Computed values

Formula  Symmetry  System  Functional  κL along a in a single 100 nm grain [W/m-K]  Phonon thermal conductivity in the b direction inside one 100 nm grain [W/m-K]  Phonon thermal conductivity in the c direction inside one 100 nm grain [W/m-K]
hafnium iron platinum antimonide Hf2FePtSb2  I-42d, #122  absolute temperature 300 K  r2SCAN meta-GGA  5.7  5.7  5.0